Computed values

Formula & Space group & System & Functional & Remark & Result & expt. \\
\hline
Zn$_2$In$_2$S$_5$ & #160 & - & HSE06 & - & computed band gap 0.86 eV & band gap = 2.5 eV (IIIa, 300 K, direct, E perpendicular to c, reflection) \\
Ba4GeP4 & P42/nmc & - & r2SCAN+rVV10 & - & conduction-band effective mass parallel to the ab plane 0.54 m_0; m$_e$* along c 0.81 m_0 & - \\
Ca2Mg2GeSi & P4mm & electrons & r2SCAN with spin–orbit coupling & The undoped crystal's own electrons and holes change the coefficient by 10 μV/K or more up to 10¹⁸ per cm³ at 300 K, up to 10¹⁹ at 600 K and up to 10²⁰ at 900 K, and the second set's often at heavier doping and lower temperature too. Those values, of which some even have their sign reversed, hang on the gap, and on giving electrons and holes the same relaxation time. r2SCAN usually makes a gap too narrow. HSE06 gives these bands a gap of 0.45 eV & Seebeck coefficient at 300 K and a carrier concentration of 1e+18 cm⁻³ -458 μV/K; Seebeck coefficient at 300 K and a carrier concentration of 1e+19 cm⁻³ -302 μV/K; Seebeck coefficient at 300 K and a carrier concentration of 1e+20 cm⁻³ -147 μV/K; Seebeck coefficient at 300 K and a carrier concentration of 1e+21 cm⁻³ -49 μV/K & - \\
4H-SiC & - & B$_\text{C}$–F$_\text{C}$ center & r2SCAN & - & pairing energy (energy cost of separating the pair) for (B$_\text{C}$–F$_\text{C}$)$^{+2}$ formed from B$_\text{C}^{-1}$ + F$_\text{C}^{+3}$ 1.59 eV; pairing energy (energy cost of separating the pair) for (B$_\text{C}$–F$_\text{C}$)$^{0}$ formed from B$_\text{C}^{-1}$ + F$_\text{C}^{+1}$ 0.88 eV & - \\
La$_5$FePb$_3$ & #193 & - & r2SCAN & - & net magnetization 0.12 Bohr magnetons per atom & - \\
CsNi(CN)2Cl & I4/mmm & - & r2SCAN & - & cell volume per atom 19.9 Å³/atom & - \\
LuScO$_3$ & #62 & conduction electrons & r2SCAN with spin–orbit coupling & - & Seebeck coefficient at 600 K and a carrier concentration of 1e+18 cm⁻³ -830 μV/K; Seebeck coefficient at 600 K and a carrier concentration of 1e+19 cm⁻³ -632 μV/K; Seebeck coefficient at 600 K and a carrier concentration of 1e+20 cm⁻³ -434 μV/K; Seebeck coefficient at 600 K and a carrier concentration of 1e+21 cm⁻³ -244 μV/K & - \\
Zr$_3$Os$_4$Zn & #229 & - & r2SCAN & - & cell volume per atom 16.5 Å³/atom & - \\
Zr$_{21}$Ta$_{14}$C$_{35}$O & #146 & spin-restricted & r2SCAN & - & cell volume per atom 12.1 Å³/atom & - \\
Sc2S3 & Fddd & interstitial Li & HSE06 & - & (+1/0) defect level above the top of the valence band 1.97 eV; (+1/0) defect level below the bottom of the conduction band 0.02 eV & - \\
InSn2S4 & Cmmm & - & r2SCAN & - & indium 5s occupation number per atom 0.9; occupied In 5s band center relative to the Fermi level -6.63 eV; indium 5p occupation number per atom 1.5; tin 5s occupation number per atom 1.7; occupied Sn 5s band center relative to the Fermi level -6.09 eV; tin 5p occupation number per atom 1.7 & - \\
Ni$_3$Mn$_2$Ti(PO$_4$)$_6$ & #1 & - & r2SCAN+U & - & maximum spin moment within an atomic sphere 3.50 Bohr magnetons & - \\
HfZrCTe & #187 & - & r2SCAN & - & avg. Bader charge (Hf) 1.75 e; avg. Bader charge (Zr) 1.66 e; avg. Bader charge (C) -2.25 e; avg. Bader charge (Te) -1.16 e & - \\
NaAl$_{22}$As$_{13}$Te$_{14}$ & #216 & - & HSE06 & - & computed minimum direct energy gap 1.86 eV; computed E$_{gap}$ with SO coupling 1.65 eV; ρ$_{calc}$ 4.18 g/cm3; decomposition energy ΔE$_d$ (compound minus competing phases) 42 meV/atom & - \\
a-In$_{0.85}$Ge$_{0.15}$O$_{1.57}$ & - & - & r2SCAN+rVV10 & a learned potential made the glass & optical relative permittivity ε$_{opt}$ 4.32; ε$_s$ 15.8 & - \\
yavapaiite-type BaGe(PO$_4$)$_2$ & - & evaluated at temperature T = 600 K & r2SCAN & - & κ$_L$ 1.9 W m-1 K-1; phonon thermal conductivity of the isotopically pure crystal 1.9 W m-1 K-1; lattice thermal conductivity including grain-boundary scattering (100 nm grains) 1.7 W m-1 K-1; lattice thermal diffusivity (D$_{lat}$) 0.69 mm²/s; isochoric heat capacity Cv 2.74 MJ/(m³ K); heat-capacity-weighted mean anharmonic linewidth relative to frequency (%) 4.6 & - \\
Y2Rh3AuHg2 & Cmmm & - & r2SCAN+rVV10 & - & ρ$_{calc}$ 12.46 g/cm3; decomposition energy ΔE$_d$ (compound minus competing phases) -7 meV/atom; cohesive energy of the solid 4.55 eV per atom; total DOS at the Fermi energy 0.16 per eV per atom & - \\
Ba$_5$Sb$_3$Cl & #193 & - & r2SCAN+rVV10 & - & avg. Bader charge (Ba) 1.28 e; avg. Bader charge (Sb) -1.85 e; avg. Bader charge (Cl) -0.87 e & - \\
GdVO4 & I41/amd & ion: H, by: interstitial, directions: 1 & a search for hops corrected in HSE06 (with a learned potential, which alone relaxed some or all structures) & - & lowest barrier to long-range interstitial H migration with the HSE06 hybrid functional 0.34 eV & - \\
CaZrZn$_2$ & #123 & - & r2SCAN & - & average interband ε₂ between 800 and 2500 nm 23 & - \\
Hf2Rh5GaB2 & P4/mbm & - & r2SCAN & - & gallium 4p occupation number per atom 2.3; occupied Ga 4p band center relative to the Fermi level -4.02 eV; boron 2p occupation number per atom 2.5; occupied B 2p band center relative to the Fermi level -5.01 eV & - \\
ScOF & #62 & - & r2SCAN with spin–orbit coupling & - & valence-band spin-splitting energy 0.00 meV; coefficient α of the SOC-induced valence-band spin splitting 0.00 eV Å; spin-splitting energy ΔE (CB) 0.00 meV; spin-splitting parameter α of the conduction band 0.00 eV Å & - \\
GaAlSe$_3$ & #9 & - & LDA & - & effective mass of electrons 0.17 m_0 & - \\
BiIn2Se4 & P4/nnc & - & r2SCAN+rVV10 and r2SCAN & - & mean polar LO phonon energy 20 meV & - \\